{"compound": "Cu₂InPt₆", "space_group": "P4₂/mnm", "method": "r²SCAN", "In quadrupolar coupling constant C_Q (absolute value) [MHz]": 126, "frequency of the uppermost In NQR line [MHz]": 21.0}
{"compound": "C₂₈H₂₆N₄S₄", "space_group": "P1̄", "method": "r²SCAN+rVV10", "electron DOS mass m_de [m₀]": 14, "conduction-band effective DOS at 300 K [cm^-3]": 1.3e+21, "splitting between the lowest and second-lowest conduction bands [eV]": 1.65, "hole eff. mass [m₀]": 9.0, "density of states effective mass of holes [m₀]": 5.6, "effective valence band density of states (300 K) [cm^-3]": 3.3e+20}